DFT results

Formula	Space group	Method	Remark	Mean altermagnetic splitting in HSE06 [eV]
Ca2Fe7O11 (calcium iron oxide)	C2/m	a test of r2SCAN's magnetic order (no splitting calculated)	not an altermagnet	0.000